Task: estimate the MACE-MPA-0 (machine-learned potential) result for hexagonal Ru2P3 in P63/mmc.
Answer: volume of the conventional unit cell 146.2 Å³, number of formula units Z 2 and volume per atom 14.62 Å³

Q: What does r2SCAN give for orthorhombic WRuPd in Cmcm?
A: The volume of the conventional unit cell is 175.8 Å³ and the number of atoms in the cell is 12.

Q: What does r2SCAN+rVV10 give for orthorhombic Na2PdTe2 in Cmc21?
A: The volume of the conventional unit cell (20 atoms) is 536.8 Å³.

Q: What does WC give for Heusler HfPd2Sn?
A: The volume of the conventional unit cell is 278.8 Å³ and the number of atoms in the cell is 16.

Task: estimate the PBE result for tetragonal NaAgPdH4 in P4/nmm.
Answer: volume of the conventional unit cell 169.7 Å³, number of atoms in the cell 14 and volume per atom 12.12 Å³

Q: What does PBEsol give for In3GaAl2AsP5 in Cm?
A: The volume of the conventional unit cell (Z = 2) is 555.4 Å³ and the volume per atom is 23.14 Å³.

Task: estimate the PET-OMat-S (machine-learned potential) result for orthorhombic Ti2NbSn in Cmcm.
Answer: volume of the conventional unit cell 290.8 Å³ and number of atoms in the cell 16

Task: estimate the GFN1-xTB (tight binding) result for trigonal InAl2As3 in P3m1.
Answer: volume of the conventional unit cell (Z = 1) 138.8 Å³ and volume per atom 23.13 Å³

Task: estimate the SevenNet-0 (machine-learned potential) result for cubic KEuHfNbO6 in F-43m.
Answer: volume of the conventional unit cell (Z = 4) 550.6 Å³

Q: What does PBE give for tetragonal CeRhIn5 in P4/mmm?
A: The volume of the conventional unit cell is 167.9 Å³, the number of formula units Z is 1 and the volume per atom is 23.98 Å³.

Task: estimate the r2SCAN result for FeNiF6 in R-3.
Answer: volume of the conventional unit cell (hexagonal axes) 278.4 Å³ and number of atoms in the cell 24

Task: estimate the SevenNet-0 (machine-learned potential) result for La2MgGe3Si3 in Amm2 (remark: doubtful: it relaxed to a cell whose proportions differ from the given one's by over 8%).
Answer: volume of the conventional unit cell (Z = 2) 407.2 Å³